Crystal & Symmetry & Theory & Remark & Result \\
\hline
HgZn$_{2}$Se$_{3}$ & Cc & r2SCAN+rVV10 & - & magnetic moment 0.00 μB per formula unit \\
GdCuS2 & P21/c & PBEsol & other calculations of this phase find no net moment & net magnetic moment 7.0 μB per formula unit \\
VNbO$_{4}$ & Cmmm & r²SCAN & other calculations of this phase find no net moment & net magnetic moment 1.94 μB/formula unit \\
PbSiC$_{2}$ & P-4m2 & r²SCAN & - & net moment 0.00 μB/formula unit \\